DFT results

r²SCAN gives BaGaGe5 (Cm) a total magnetic moment of 0.00 μB/formula unit.
r²SCAN predicts that Fe3RuCu2Al6 (I4mm, no. 107) (remark: another spin order may be lower) has a total magnetic moment of 4.83 μB/formula unit.
r²SCAN gives Zr3Sn (P63/mmc) a total magnetic moment of 0.00 μB/formula unit.
r²SCAN predicts that Cr2Mn3Ga (P4/mmm, no. 123) has a total magnetic moment of 4.90 μB/formula unit.
LDA predicts that ScAuGe (P63mc, no. 186) has a total magnetic moment of 0.00 μB/formula unit.
PBE gives B2 ZrRu a total magnetic moment of 0.00 μB/formula unit.
r²SCAN predicts that LiGa (Fd-3m, no. 227) has a total magnetic moment of 0.00 μB/formula unit.
r2SCAN+U+rVV10 predicts that RbFe2Cl6 (C2) has a total magnetic moment of 0.00 μB/formula unit.